LAK predicts that hcp cobalt metal has a unit-cell volume (2 atoms) of 22.80 Å³.

r2SCAN+rVV10 gives wolframite-type MgWO4 (P2/c) a unit-cell volume of 129.8 Å³, a number of atoms in the cell of 12 and a volume per atom of 10.82 Å³.

LDA gives 1T-hafnium(IV) telluride a unit-cell volume (3 atoms) of 82.98 Å³ and a volume per atom of 27.66 Å³.

r2SCAN gives AlB2-type scandium diboride (P6/mmm) a unit-cell volume of 30.30 Å³, a number of atoms in the cell of 3 and a volume per atom of 10.10 Å³.

SevenNet-l3i5 (machine-learned potential) gives tetragonal silicon(IV) sulfide (I4̄2d) a unit-cell volume (Z = 4) of 279.7 Å³ and a volume per atom of 23.31 Å³.

r2SCAN gives PbNb₂O₆ (lead niobate) (C2/m) a unit-cell volume of 267.5 Å³, a number of formula units Z of 2 and a volume per atom of 14.86 Å³.

r2SCAN gives NaAgH₂ (C2/c) a unit-cell volume (Z = 4) of 251.7 Å³ and a volume per atom of 15.73 Å³.

vdW-DF-cx predicts that NbSiC2 (R3m) has a unit-cell volume (hexagonal axes) of 148.3 Å³, a number of formula units Z of 3 and a volume per atom of 12.36 Å³.

WC predicts that Y2PtAu (P4/mmm) has a unit-cell volume (4 atoms) of 86.13 Å³.

r2SCAN+rVV10 predicts that Nb2Te3 (C2/m) has a unit-cell volume of 495.6 Å³ and a number of atoms in the cell of 20.

SevenNet-l3i5 (machine-learned potential) gives BaSr2Hg3 (P-3m1) a unit-cell volume (6 atoms) of 206.4 Å³ and a volume per atom of 34.41 Å³.

r2SCAN predicts that MnAs (manganese monoarsenide) (P6₃/mmc) (remark: doubtful) has a unit-cell volume of 69.77 Å³ and a number of formula units Z of 2.

r2SCAN+rVV10 predicts that Bi₂Te₂S (R3m) has a unit-cell volume (hexagonal axes, 15 atoms) of 475.3 Å³ and a volume per atom of 31.69 Å³.

r2SCAN+rVV10 predicts that KNa₂GdBr₆ (R3) has a unit-cell volume (hexagonal axes, 30 atoms) of 972.0 Å³.

r2SCAN+D4 predicts that BiSeCl (bismuth selenide chloride) (Pnma) has a unit-cell volume (12 atoms) of 337.8 Å³ and a volume per atom of 28.15 Å³.

PBEsol predicts that InBSb₂ (P3m1) has a unit-cell volume of 101.2 Å³ and a number of formula units Z of 1.

vdW-DF3-opt1 gives SnGeAs₂ (I4̄2d) a unit-cell volume of 393.4 Å³ and a number of formula units Z of 4.

RPBE predicts that AlCu (P6̄m2) has a unit-cell volume of 27.99 Å³, a number of formula units Z of 1 and a volume per atom of 14.00 Å³.

PET-MAD-S 1.6 (machine-learned potential) gives W₃TaGeSi₇ (P4mm) a unit-cell volume (Z = 1) of 164.9 Å³ and a volume per atom of 13.74 Å³.

r2SCAN+rVV10 gives Hf20InC16Sb8 (P-3m1) a unit-cell volume of 769.0 Å³ and a number of formula units Z of 1.

EAM (force field) gives CoCuAl₃ (P3m1) a unit-cell volume (Z = 1) of 78.70 Å³ and a volume per atom of 15.74 Å³.

r2SCAN+rVV10 gives Ba₂SeS (I4₁/amd) a unit-cell volume of 549.8 Å³ and a number of atoms in the cell of 16.

HSE06+D3 gives CH₃GeNO (Pnma) a unit-cell volume of 374.1 Å³ and a number of atoms in the cell of 28.

optB88-vdW gives rock-salt hafnium mononitride (Fm3̄m) a unit-cell volume (Z = 4) of 93.11 Å³.

r2SCAN predicts that Sr₂BaCa₃N₂Sb₂ (Fmmm) has a unit-cell volume (40 atoms) of 1052 Å³.

BEEF-vdW predicts that WMo₂STe₃Se₂ (Cm) has a unit-cell volume (18 atoms) of 446.6 Å³ and a volume per atom of 24.81 Å³.

r2SCAN predicts that V₆AuAl (Pm3̄) has a unit-cell volume (Z = 1) of 114.1 Å³ and a volume per atom of 14.26 Å³.

PBEsol gives ZrTiO4 (C2/m) a unit-cell volume (24 atoms) of 308.5 Å³.

rev-vdW-DF2 gives Ti₃S₂Te₄ (P3m1) a unit-cell volume of 217.8 Å³, a number of atoms in the cell of 9 and a volume per atom of 24.20 Å³.

optB88-vdW predicts that TaNbN (P2₁/m) has a unit-cell volume (6 atoms) of 82.37 Å³.

r2SCAN gives Mg₂InCr₃S₈ (R3̄m) a unit-cell volume (hexagonal axes) of 829.1 Å³, a number of atoms in the cell of 42 and a volume per atom of 19.74 Å³.

PET-OMat-S (machine-learned potential) predicts that AgCuIn₄ (I422) has a unit-cell volume of 262.9 Å³, a number of formula units Z of 2 and a volume per atom of 21.91 Å³.